Simulation summary

Gd2AgHg (No. 225) by r2SCAN -> Bader volume averaged over Gd sites 19.9 Å³, Bader volume averaged over Ag sites 28.9 Å³, Bader volume averaged over Hg sites 32.6 Å³
In3GeO6 (No. 36) by r2SCAN -> Bader volume averaged over In sites 13.5 Å³, Bader volume averaged over Ge sites 8.3 Å³, Bader volume averaged over O sites 13.5 Å³
SrMnF5 (C2/c) by r2SCAN+U -> Bader volume averaged over Sr sites 17.5 Å³, Bader volume averaged over Mn sites 7.5 Å³, Bader volume averaged over F sites 15.0 Å³
Zr6PtAl2 (No. 189) by r2SCAN -> Bader volume averaged over Zr sites 18.6 Å³, Bader volume averaged over Pt sites 27.6 Å³, Bader volume averaged over Al sites 25.0 Å³
Ag3FeBr2F6 (No. 5) by r2SCAN+U -> Bader volume averaged over Ag sites 17.6 Å³, Bader volume averaged over Fe sites 7.3 Å³, Bader volume averaged over Br sites 29.0 Å³, Bader volume averaged over F sites 14.9 Å³
Pt2CuB (Cmcm) by r2SCAN -> Bader volume averaged over Pt sites 16.6 Å³, Bader volume averaged over Cu sites 10.2 Å³, Bader volume averaged over B sites 6.2 Å³
NaIr4S8 (No. 8) by r2SCAN -> Bader volume averaged over Na sites 10.8 Å³, Bader volume averaged over Ir sites 15.6 Å³, Bader volume averaged over S sites 20.1 Å³
BaLa2In2O7 (No. 136) by r2SCAN -> Bader volume averaged over Ba sites 23.6 Å³, Bader volume averaged over La sites 18.9 Å³, Bader volume averaged over In sites 11.2 Å³, Bader volume averaged over O sites 14.3 Å³